Computed values

1. C32H26O2 [P-1]: r2SCAN+rVV10 hull distance 188 meV atom⁻¹, energy of cohesion 5.26 eV/atom, density 1.32 g/cm^3
2. Ti5MnIr6 [P2/m]: r²SCAN closest Ti–Ir contact distance 2.63 Å, closest Mn–Ir contact distance 2.69 Å
3. AlSiP [Cm]: r2SCAN+D3(BJ) mean high-frequency relative permittivity 9.036, direction-averaged n(0) 3.006
4. FeSeS [Pmn2₁], [010]–[001] shear strain: +1.5%: r²SCAN elastic strain energy 1.355 meV atom⁻¹, stress in shear 1.937 GPa
5. MoBaO₄ [I4₁/a], at 16 GPa: HSE06 (remark: doubtful) hole effective mass (harmonic mean over directions) 2.331 m_e
6. triclinic Mo₂Ag₂O₇, negative charge carriers (e⁻): HSE06+SOC Seebeck coefficient S at T = 900 K and doping concentration 1e+18 cm⁻³ -789 μV/K, Seebeck coefficient S at T = 900 K and doping concentration 1e+19 cm⁻³ -590 μV/K, Seebeck coefficient S at T = 900 K and doping concentration 1e+20 cm⁻³ -392 μV/K, Seebeck coefficient S at T = 900 K and doping concentration 1e+21 cm⁻³ -195 μV/K
7. NpPaK₂N₄ [P2/m]: r²SCAN absolute local spin moment on Np including SOC 1.73 Bohr magnetons, net spin magnetisation including spin-orbit coupling 1.88 μB per formula unit
8. SnBi₁₂O₂₀ [I23]: r²SCAN computed Eg (direct) 3.26 eV